Compound  Space group  Theory  Result
NaCoF4  Pbcn  PBE+U  volume of the conventional unit cell 311.8 Å³; number of formula units Z 4; volume per atom 12.99 Å³
LiSi(CN2)N  P3m1  DFT-HSE06  cell volume V 59.40 Å³; number of atoms in the cell 6; volume per atom 9.900 Å³
Zn8In3Ga5O20  P6_3/mmc  DFT-r2SCAN  unit cell volume 827.3 Å³; number of atoms in the cell 72
SrAu2Sn2  I4/mmm  WC  cell volume V (Z = 2) 249.8 Å³
MgSnF4  C2  HSE06+D3  cell volume V 333.6 Å³; number of atoms in the cell 24; volume per atom 13.90 Å³
Ca2IrAuIn4  Pm  DFT-PBEsol  unit cell volume 179.9 Å³; number of formula units Z 1; volume per atom 22.48 Å³
Mg2CrNb2O8  C2/c  r2SCAN+U  cell volume 583.4 Å³; number of atoms in the cell 52; volume per atom 11.22 Å³
CrCo2  I4/mmm  PET-OMat-S (machine-learned potential)  cell volume V 64.34 Å³; number of formula units Z 2
GeSi4C5  Cm  PET-OMAD-S (machine-learned potential)  unit-cell volume 212.8 Å³; number of atoms in the cell 20; volume per atom 10.64 Å³
LiTaO3  P4/mbm  MACE-MPA-0 (machine-learned potential)  volume of the unit cell 116.6 Å³; number of formula units Z 2; volume per atom 11.66 Å³
LaLiF4  P4/mmm  PBEsol+U+D3(BJ)  unit cell volume (6 atoms) 81.64 Å³
CaZn2Sn  Fm-3m  DFT-HSE06  cell volume V (Z = 4) 349.3 Å³; volume per atom 21.83 Å³
InAl3N3Sb  Pm  r2SCAN+SOC  volume of the conventional unit cell 129.0 Å³; number of formula units Z 1
vacancy-ordered double perovskite Cs2ZrCl6  -  HSEsol  unit cell volume 1129 Å³; number of formula units Z 4
rocksalt CrN  Fm-3m  r2SCAN+D3  volume of the unit cell (Z = 4) 70.32 Å³
Sc2Pt5In4  P-3m1  DFT-r2SCAN  volume of the conventional unit cell 207.8 Å³; number of atoms in the cell 11
FePdNi2B2  Fmm2  DFT-r2SCAN  cell volume V 231.4 Å³; number of atoms in the cell 24
Cr23C6-type Fe23B6  Fm-3m  DFT-r2SCAN  unit cell volume (116 atoms) 1213 Å³; volume per atom 10.46 Å³
Li2SiF6  P312  DFT-r2SCAN  volume of the unit cell 87.21 Å³; number of atoms in the cell 9; volume per atom 9.690 Å³
Cs4Zn5W6O25  R3  DFT-r2SCAN  cell volume (hexagonal axes) 2443 Å³; number of formula units Z 3
Ta2TiN3  P-6  DFT-PBE  cell volume V (Z = 1) 67.35 Å³; volume per atom 11.22 Å³
TiMnRh2  P4/mmm  DFT-r2SCAN  unit cell volume (Z = 1) 57.88 Å³; volume per atom 14.47 Å³
ScTa3N4  P6_3/mmc  DFT-PBE  unit-cell volume (16 atoms) 173.9 Å³
AgIn5S4Se4  P-42m  DFT-r2SCAN  cell volume V 386.2 Å³; number of formula units Z 1
RuPtGa2  P4/mmm  DFT-PBEsol  unit cell volume (4 atoms) 55.51 Å³
zincblende BP  -  DFT-PBE  unit cell volume 93.99 Å³; number of atoms in the cell 8; volume per atom 11.75 Å³
In3GaTe4  I-42m  AM05  volume of the conventional unit cell 495.7 Å³; number of formula units Z 2
SrGeN2  Pbca  DFT-r2SCAN  conventional cell volume 490.9 Å³; number of atoms in the cell 32; volume per atom 15.34 Å³
Zn4SSe2Te  Pmm2  r2SCAN+D3(BJ)-ATM  unit cell volume 183.6 Å³; number of formula units Z 1
CuTa2O6  Cmmm  PET-OMat-S (machine-learned potential)  unit cell volume (Z = 4) 426.4 Å³
Hg2SiTe4  I-42m  PBEsol+D3(BJ)  volume of the unit cell (Z = 2) 436.6 Å³
defect chalcopyrite HgGa2Te4  I-4  DFT-PBE  unit cell volume 472.2 Å³; number of formula units Z 2